Simulation summary

Compound & Space group & Case & Theory & Remark & Result \\
\hline
Y3Pd2Ga & P4/mmm & - & HISS & - & average DOS within approximately ±0.4 eV of the Fermi level 0.447 states/eV per atom \\
HfZrTi6Mn4 & I4/mmm & - & LDA & - & average DOS within approximately ±0.4 eV of the Fermi level 1.255 states/eV per atom \\
NbTaW$_{2}$ & F-43m & Zr$_{Nb}$, 1 of 8 replaced & BLYP & - & average DOS within approximately ±0.4 eV of the Fermi level 0.728 states/eV per atom \\
Se$_{4}$SnTi & P-1 & Hf$_{Sn}$, 1 of 4 replaced & HSE06+D3(BJ) & doubtful: the cells may differ in a second way, such as a distortion that only some of them made, so their differences needn't come from the stated change & average DOS within approximately ±0.4 eV of the Fermi level 0.136 states/eV per atom \\
AuPdRhZr & Pmmm & - & PBEsol & - & average DOS within approximately ±0.4 eV of the Fermi level 0.341 states/eV per atom \\
CrN & I4/m & W$_{Cr}$, 1 of 12 replaced & optB88-vdW & - & average DOS within approximately ±0.4 eV of the Fermi level 0.717 states/eV per atom \\
Zr3TiV4Ge4 & I4mm & - & SOGGA & - & average DOS within approximately ±0.4 eV of the Fermi level 0.521 states/eV per atom \\
MgOSc$_{2}$Zr & P2/m & Se$_{O}$, 1 of 6 replaced & r²SCAN+SOC & - & average DOS within approximately ±0.4 eV of the Fermi level 0.646 states/eV per atom \\
CaIrSr$_{2}$ & Pnma & Fe$_{Ir}$, 1 of 8 replaced & HISS & - & average DOS within approximately ±0.4 eV of the Fermi level 0.487 states/eV per atom; spin polarization near the Fermi level -3.37 %; cell spin magnetic moment 2.465 μB; largest on-site spin moment 3.066 μB \\
Ta10VMo & I4/mmm & - & r²SCAN & - & average DOS within approximately ±0.4 eV of the Fermi level 1.217 states/eV per atom; frequency of the highest optical mode at Γ in the computed cell 225.0 cm⁻¹; mixing energy relative to Ta$_{5}$V and Ta$_{5}$Mo in the P4/mmm structure -0.107 meV atom⁻¹ \\
Fe2Pd3Ni3 & Pmmm & - & r²SCAN & - & average DOS within approximately ±0.4 eV of the Fermi level 0.644 states/eV per atom; spin polarization near the Fermi level -61.92 %; largest on-site spin moment 3.425 μB \\
Ag6Al & R-3 & neutral Al vacancy, 28-atom cell & r²SCAN & - & average DOS within approximately ±0.4 eV of the Fermi level 0.278 states/eV per atom \\
InPd$_{5}$Se & P4/mmm & Te$_{Se}$, 1 of 4 replaced & PBEsol & - & average DOS within approximately ±0.4 eV of the Fermi level 0.420 states/eV per atom \\
Hf2Zr2Pt3Au & Fmm2 & - & PBEsol & - & average DOS within approximately ±0.4 eV of the Fermi level 0.837 states/eV per atom \\
δ′-NNb & P6$_{3}$/mmc & Rh$_{Nb}$, 1 of 18 replaced & HSEsol & - & average DOS within approximately ±0.4 eV of the Fermi level 0.133 states/eV per atom \\
Hf5TiS6 & P-62m & - & r²SCAN+SOC & - & average DOS within approximately ±0.4 eV of the Fermi level 0.133 states/eV per atom \\
HfMoN$_{2}$V$_{2}$ & Imm2 & - & r²SCAN+rVV10 & - & average DOS within approximately ±0.4 eV of the Fermi level 0.588 states/eV per atom \\
AlMoSb & I4mm & - & HSE06 & - & average DOS within approximately ±0.4 eV of the Fermi level 0.063 states/eV per atom \\
CuAl2-type AgIn$_{2}$ & - & Sr$_{In}$, 1 of 16 replaced & HSE06 & - & average DOS within approximately ±0.4 eV of the Fermi level 0.334 states/eV per atom \\
Ca2Pd & P31m & - & r²SCAN-L & - & average DOS within approximately ±0.4 eV of the Fermi level 0.495 states/eV per atom \\
Ga$_{2}$InMg$_{2}$Ru & C2/m & - & OFR2 & - & average DOS within approximately ±0.4 eV of the Fermi level 0.413 states/eV per atom \\
FeRuSi$_{2}$ & P4/mmm & - & LDA & doubtful: the average over energy may be far from the value at the Fermi level itself, and can even change the other way & average DOS within approximately ±0.4 eV of the Fermi level 0.299 states/eV per atom \\
CuPt-ordered AsGa$_{2}$Sb & R3m & superlattice period 1 + 1 & BLYP & - & average DOS within approximately ±0.4 eV of the Fermi level 0.085 states/eV per atom \\
Ti5CuNi2 & P42/mmc & - & r²SCAN & - & average DOS within approximately ±0.4 eV of the Fermi level 1.464 states/eV per atom; relative energy E$_{rel}$ (reference: I4/mmm ordering) -2.759 meV atom⁻¹ \\